Calculated properties

Q: What does r2SCAN+rVV10 give for KCaOs4P4 [P4/mmm]?
A: The total magnetic moment per formula unit is 0.00 μB.

Q: What does r2SCAN meta-GGA give for Zn5Ga6O14 [P-1]?
A: The total spin moment is 0.00 μB/formula unit.

Task: estimate the r2SCAN meta-GGA result for CsNaZr6Co2P4S4 [R-3m].
Answer: net moment per formula unit 0.00 μB

Task: estimate the MS-B86bl result for YbMn2Ge2 [I4/mmm] (remark: not the ground state; 4f moments left out).
Answer: total spin moment 4.73 μB/formula unit

Task: estimate the PBE+U result for Na2Co2SO6 [P-1].
Answer: magnetic moment 0.00 μB per formula unit

Task: estimate the rev-vdW-DF2 result for HfTe4 [P4/mcc].
Answer: total magnetic moment 0.00 μB per formula unit

Task: estimate the PBEsol+SOC result for ErPtSb [F-43m] (remark: other calculations of this phase find no net moment).
Answer: total spin moment per formula unit 2.60 μB

Task: estimate the r2SCAN meta-GGA result for HgAu2GeSeS3 [Cm].
Answer: net moment per formula unit 0.00 μB

Task: estimate the r2SCAN meta-GGA result for Al2GeO5 [C2/c].
Answer: magnetic moment per formula unit 0.00 μB

Q: What does r2SCAN meta-GGA give for Cs2AgPbF6 [Fm-3m]?
A: The total magnetic moment is 0.00 μB/formula unit.

Q: What does r2SCAN meta-GGA give for V3Mn3Pb2 [P-6m2] (remark: doubtful; another spin order may be lower)?
A: The net magnetic moment per f.u. is 3.25 Bohr magnetons.

Q: What does HSE06 hybrid DFT give for BiVSe4 [P-6m2] (remark: another spin order may be lower)?
A: The total magnetic moment is 1.11 μB per formula unit.

Task: estimate the r2SCAN meta-GGA result for Ta3NbMn2Ru6 [I4mm] (remark: another spin order may be lower).
Answer: total spin moment per formula unit 9.27 μB

Task: estimate the r2SCAN meta-GGA result for Mn2Pd3Zn [P2/m].
Answer: net magnetic moment 0.00 μB/formula unit

Task: estimate the r2SCAN meta-GGA result for Mn5Co2PtAs2 [P42/mmc].
Answer: magnetic moment 0.00 μB/formula unit

Q: What does r2SCAN meta-GGA give for CuBO2 [I-4m2]?
A: The net moment is 0.00 μB/formula unit.